First-principles data

Calculations on La5PdSe4 (I4/mmm) with r2SCAN+rVV10 yield a lanthanum 5d density of states at the Fermi energy per eV per lanthanum atom of 1.00, a lanthanum 4f density of states at the Fermi energy per eV per lanthanum atom of 0.15, a palladium 4d density of states at the Fermi energy per eV per palladium atom of 0.20 and a selenium 4p density of states at the Fermi energy per eV per selenium atom of 0.059.